Computed values

We ran r2SCAN+rVV10 on Li2SbAsO4F4 (P-1) and found that its total spin moment is 0.00 μB per formula unit.

When ErFeGa5 (P4/mmm, #123) is calculated with DFT-HSE06 (remark: another spin order may be lower), the total spin moment is 4.16 μB per formula unit.

When LuIn3 (Pm-3m, #221) is calculated with DFT-PBE, the total spin moment is 0.00 μB per formula unit.

When GaCr3O6 (R3, #146) is calculated with DFT-PBE, the total spin moment is 3.0 μB per formula unit.

We ran B1WC on K2FeF5 (P4/mmm) and found that its total spin moment is 0.00 μB per formula unit.

We ran r2SCAN+SOC on MnNi2 (Fd-3m, #227) (remark: not the ground state) and found that its total spin moment is 5.19 μB per formula unit.

When Mn2Fe3Co2 (Cm, #8) is calculated with DFT-PBEsol (remark: another spin order may be lower), the total spin moment is 11.89 μB per formula unit.

We ran DFT-r2SCAN on MgTl2FeF6 (Cmmm) (remark: another spin order may be lower) and found that its total spin moment is 4.0 μB per formula unit.